Computed values

Within r2SCAN, RhPd₂Cu (No. 123) is found to have a formation energy relative to the convex hull of 58 meV per atom, a cohesive energy of 4.39 eV/atom, a N(E_F) of 0.58 per eV per atom, a bare Sommerfeld coefficient of 5.52 mJ/(mol K²) and a crystallographic density D_x of 11.33 g cm⁻³.